* YTiN2 (R-3m): DFT-r2SCAN states at the Fermi level 0.33 per eV per atom
* W-Be compound WBe12 (I4/mmm): DFT-r2SCAN states at the Fermi level 0.092 per eV per atom
* RhPt3In2 (Pmc21): DFT-r2SCAN states at the Fermi level 0.58 per eV per atom
* Sr-In-Ga compound Sr2InGa3 (Cm): DFT-r2SCAN states at the Fermi level 0.18 per eV per atom
* Ag-Zn-Al compound Ag3ZnAl2 (Imma): DFT-r2SCAN states at the Fermi level 0.28 per eV per atom
* strontium copper phosphide SrCu4P3 (P4/mmm): DFT-r2SCAN states at the Fermi level 0.28 per eV per atom
* Mn4AuAlC2 (P-6m2): DFT-r2SCAN states at the Fermi level 0.16 per eV per atom
* cerium manganese silicide CeMnSi (P4/nmm): DFT-r2SCAN states at the Fermi level 0.36 per eV per atom
* barium indium selenide Ba2InSe4 (P2_1/m): r²SCAN+rVV10 states at the Fermi level 0.071 per eV per atom
* FeRhIr3B3 (Pmmm): DFT-r2SCAN states at the Fermi level 0.33 per eV per atom
* lanthanum scandium nickel germanide LaScNi2Ge2 (P-3m1): DFT-r2SCAN states at the Fermi level 0.40 per eV per atom
* Ti-Rh-Zn compound TiRh3Zn2 (P4/mmm): DFT-r2SCAN states at the Fermi level 0.34 per eV per atom
* Mg-Ni-Al compound Mg2Ni3Al9 (C2/c): DFT-r2SCAN states at the Fermi level 0.21 per eV per atom
* scandium zirconium ruthenium silicide Sc2ZrRu3Si3 (Amm2): DFT-r2SCAN states at the Fermi level 0.28 per eV per atom
* YAu2 (I4/mmm): DFT-r2SCAN states at the Fermi level 0.35 per eV per atom
* barium platinum arsenide Ba8PtAs2 (C2/m): DFT-r2SCAN states at the Fermi level 0.72 per eV per atom
* lanthanum cobalt nitride La2CoN2 (I4/mmm): DFT-r2SCAN states at the Fermi level 0.34 per eV per atom
* Zn2In3Ga4 (P-1): DFT-r2SCAN states at the Fermi level 0.33 per eV per atom
* zinc monoselenide (Fm-3m): DFT-r2SCAN states at the Fermi level 0.23 per eV per atom
* cesium potassium magnesium fluoride Cs3KMg2F9 (P-3m1): DFT-r2SCAN states at the Fermi level 0.79 per eV per atom
* samarium cobalt germanide SmCoGe2 (Cmcm): DFT-r2SCAN states at the Fermi level 0.44 per eV per atom
* Ag3O4 (P21/c): DFT-r2SCAN states at the Fermi level 0.38 per eV per atom
* Fe7Sn8 (P2/m): DFT-r2SCAN states at the Fermi level 0.42 per eV per atom
* Sc4Ag3Au2 (P-3m1): DFT-r2SCAN states at the Fermi level 0.75 per eV per atom